SevenNet-l3i5 (machine-learned potential) gives tetragonal Mn₂Sr₂OTe₂F₂ (I4/mmm) (at the lattice parameters of Sr₂Mn₂OSe₂F₂) a lowest optical phonon frequency at Γ (imaginary shown as negative) of 69.68 cm⁻¹.
DFT-r2SCAN predicts that Mg2CuIn (I4/mmm) has an enthalpy of formation of -0.04 eV per atom.